At the PET-MAD level, the LaIrAl4Si2 (001) surface [P4/mmm, tetragonal] shows a H2 dissociation TS energy from a machine-learning potential on structures it optimized of 0.32 eV, a ΔE_ads of undissociated H2 (relaxed and computed with an ML potential) of -0.11 eV and a machine-learned force field (MLFF) energy of side-by-side H2 dissociation products at MLFF-optimized geometries of 0.05 eV.
At the PET-MAD level, the Ti5Sn3C3 (0001) surface [R3m, rhombohedral] shows a H2 dissociation TS energy from a machine-learning potential on structures it optimized of 1.00 eV, a ΔE_ads of undissociated H2 (relaxed and computed with an ML potential) of -0.12 eV and a machine-learned force field (MLFF) energy of side-by-side H2 dissociation products at MLFF-optimized geometries of 0.30 eV.